r2SCAN gives Y3Zn4Ga4 in Immm a DOS at EF of 0.21 per eV per atom.
r²SCAN+rVV10 shifted to the HSE06 gap predicts that C6H4Cu2N2S2 in Ama2 has a static index of refraction (electronic only) of 2.11, an electronic part of the relative permittivity (εel) of 4.46, a n(589 nm) of 2.24, a Δn (long-wavelength limit) of 0.563, an optical birefringence at 589 nm of 0.694 and an E_onset (direct absorption, α = 1/μm) of 2.62 eV.
r²SCAN+rVV10 predicts that RbP in Pnma has a Rb 4p PDOS per atom integrated over occupied states of 6.0, an occupied Rb 4p band centre relative to EF of -12.64 eV, a P 3p PDOS per atom integrated over occupied states of 3.9 and an occupied P 3p band centre relative to EF of -3.19 eV.
r2SCAN predicts that Nb6RhC4 in Cmcm has a nearest-neighbour bond length d(Nb–C) of 2.12 angstrom and a nearest-neighbour bond length d(Nb–Rh) of 2.57 angstrom.
r²SCAN+rVV10 gives Sr3InAs3 in Pnma an energy above the convex hull of 0.0 meV atom⁻¹, a cohesive energy of the solid of 3.74 eV atom⁻¹ and a D_calc of 4.89 g/cc.
r²SCAN with spin–orbit coupling predicts that free holes in TaO2F in Imma has a maximum S²σ/τ at 300 K of 26 ×10¹⁰ W/(m K² s), a maximum S²σ/τ at 600 K of 47 ×10¹⁰ W/(m K² s) and a maximum S²σ/τ at 900 K of 63 ×10¹⁰ W/(m K² s).
HSE06 gives the Ti 2p3/2 core level of Pb4Zr3TiO12 in I4mm a BE relative to the VBM of 455.70 eV.
r2SCAN predicts that Cu5As2 in Ibam has a Cu 3d PDOS per atom integrated over occupied states of 9.7, an occupied Cu 3d band centre relative to EF of -3.37 eV, an As 4s PDOS per atom integrated over occupied states of 1.7, an occupied As 4s band centre relative to EF of -11.83 eV, an As 4p PDOS per atom integrated over occupied states of 4.2 and an occupied As 4p band centre relative to EF of -4.55 eV.